At the r²SCAN+SOC level, Pt2Si (#129) shows a unit cell volume (6 atoms) of 90.03 Å³.

According to DFT-r2SCAN, zinc-blende Sn0.5Ge0.5 has a unit cell volume (8 atoms) of 230.3 Å³.

At the HSE03 level, Ni5Co2Sn (I4/mmm) (remark: doubtful) shows a unit cell volume of 192.4 Å³, a number of formula units Z of 2 and a volume per atom of 12.03 Å³.

At the DFT-r2SCAN level, Ca2RhSi2 (C2/m) shows a unit cell volume of 411.2 Å³ and a number of formula units Z of 4.

According to DFT-r2SCAN, ZnIn2 (#225) has a unit cell volume (12 atoms) of 279.9 Å³ and a volume per atom of 23.32 Å³.

At the DFT-r2SCAN level, Cu2Se (#164) shows a unit cell volume of 46.93 Å³ and a number of formula units Z of 1.

According to r²SCAN+SOC, TaV2 (#63) has a unit cell volume (12 atoms) of 178.7 Å³.

At the DFT-r2SCAN level, Y3ZnGa2 (#63) shows a unit cell volume (24 atoms) of 570.7 Å³.

At the DFT-r2SCAN level, Cs4ThO4 (C2/m) shows a unit cell volume (18 atoms) of 468.5 Å³.

According to DFT-PBEsol, NaNbNCl (P-6m2) has a unit cell volume (8 atoms) of 117.3 Å³.

At the r²SCAN+rVV10 level, AgCrP2Se6 (#5) shows a unit cell volume (20 atoms) of 465.8 Å³.

At the r²SCAN+rVV10 level, NiGa2Se4 (#164) shows a unit cell volume of 157.6 Å³ and a number of atoms in the cell of 7.

According to DFT-r2SCAN, Sr2ZrReO6 (#26) has a unit cell volume (Z = 4) of 526.8 Å³ and a volume per atom of 13.17 Å³.

At the MACE-MPA-0 (machine-learned potential) level, Pb2ScNbO6 (#38) shows a unit cell volume (20 atoms) of 290.8 Å³ and a volume per atom of 14.54 Å³.

At the DFT-r2SCAN level, RhCu (#187) shows a unit cell volume of 25.92 Å³, a number of formula units Z of 1 and a volume per atom of 12.96 Å³.

According to DFT-r2SCAN, SrBiO3 (#148) has a unit cell volume (hexagonal axes, 30 atoms) of 470.2 Å³.

At the vdW-DF-cx level, Ru2NiSn3 (#65) shows a unit cell volume of 227.7 Å³ and a number of atoms in the cell of 12.

According to r²SCAN+rVV10, HgWI6 (P-1) has a unit cell volume (Z = 6) of 1899 Å³ and a volume per atom of 39.57 Å³.

At the DFT-PBEsol level, CoPdGe2 (#4) shows a unit cell volume of 110.3 Å³, a number of atoms in the cell of 8 and a volume per atom of 13.79 Å³.

According to PET-OMat-S (machine-learned potential), VMoS5 (#107) has a unit cell volume (Z = 2) of 428.3 Å³ and a volume per atom of 30.59 Å³.

At the DFT-PBEsol level, BaSrGe (#216) shows a unit cell volume of 467.0 Å³ and a number of atoms in the cell of 12.

At the DFT-PBEsol level, Ti2Ta2Ir5Ni (#99) shows a unit cell volume of 148.1 Å³ and a number of atoms in the cell of 10.

According to DFT-PBEsol, LiAg3O2 (Ibam) has a unit cell volume (24 atoms) of 327.2 Å³ and a volume per atom of 13.63 Å³.

According to DFT-r2SCAN, Ba3Pt4Zn7 (#12) has a unit cell volume (28 atoms) of 617.7 Å³.

At the DFT-PBE level, Th7Ni3 (#186) shows a unit cell volume of 522.2 Å³ and a number of atoms in the cell of 20.

At the r²SCAN+rVV10 level, BiSCl (Pmmn) shows a unit cell volume (6 atoms) of 166.0 Å³.

At the DFT-PBE level, Ge3C (#156) shows a unit cell volume (8 atoms) of 142.7 Å³ and a volume per atom of 17.84 Å³.

At the DFT-PBEsol level, ZrP2S6 (#43) shows a unit cell volume of 1978 Å³ and a number of atoms in the cell of 72.

According to revTPSS, L12 Ni3Sn (#221) has a unit cell volume (Z = 1) of 49.39 Å³ and a volume per atom of 12.35 Å³.

According to DFT-r2SCAN, TlTaSe2 (#194) has a unit cell volume (8 atoms) of 186.5 Å³ and a volume per atom of 23.31 Å³.

At the DFT-r2SCAN level, Ca4RhAg3 (R-3m) shows a unit cell volume (hexagonal axes, 24 atoms) of 565.3 Å³.

According to CHGNet 0.3.0 (machine-learned potential), Sc2MnCuSi4 (#38) has a unit cell volume of 234.3 Å³ and a number of formula units Z of 2.